Simulation summary

Within r2SCAN+rVV10, Rb5HCl4 [Immm, No. 71] is found to have an electron band mass of 0.78 m_0.
Within r²SCAN, RbTiSbO4 [P21/m, No. 11] is found to have an electron band mass of 1.90 m_0.
Within r²SCAN, hollandite TiO2 [I4/m] is found to have an electron band mass of 1.63 m_0. Experiment gives TiO2 (anatase, I41/amd) an electron mass of 1 m_e (single crystal).
Within r2SCAN+rVV10, BaB2Se4 [Cc, No. 9] is found to have an electron band mass of 1.30 m_0.
K2O [P42/mnm, No. 136] was studied in OFR2, where its electron band mass equals 0.36 m_0.
Li5PaS5 [C2/m] was studied in r²SCAN, where its electron band mass equals 8.20 m_0.
Within vdW-DF-cx, CsSnSbBr6 [P312, No. 149] is found to have an electron band mass of 0.75 m_0.
Within r2SCAN+rVV10, Cu2PuCl8 [P-1, No. 2] is found to have an electron band mass of 13.00 m_0.
Within r²SCAN, Y(SeO3)F [P-1, No. 2] is found to have an electron band mass of 1.90 m_0.
MgAu(SeO3)2 [C2/m, No. 12] was studied in r²SCAN, where its electron band mass equals 3.40 m_0.
Within PBEsol, Ca4AsTe2Cl [I4/mmm] is found to have an electron band mass of 0.34 m_0.
Within r²SCAN, Li3CrPu2S6 [C2/m, No. 12] is found to have an electron band mass of 3.40 m_0.
Within r²SCAN, Ra2CaCu2HgO6 [P4/mmm, No. 123] is found to have an electron band mass of 0.87 m_0.
C14H12BBrF4O2 [P-1, No. 2] was studied in r2SCAN+rVV10, where its electron band mass equals 20.00 m_0.
Within HSE06, HoLa2O4Cl [P4/mmm, No. 123] is found to have an electron band mass of 0.59 m_0.
Within r2SCAN+U+rVV10, KPbTiCl6 [Cc] is found to have an electron band mass of 17.00 m_0.